formula	space group	theory	formation enthalpy [eV atom⁻¹]
Nd2Ru3IrB4 (neodymium ruthenium iridium boride)	P-4m2	r2SCAN	-0.60
TiAuZnGa intermetallic	Pmmm	r2SCAN	-0.38
LiAlGeTe4	I-4	r2SCAN	-0.49
Ni4Al6O15(BO3)	Pm	r2SCAN	-2.21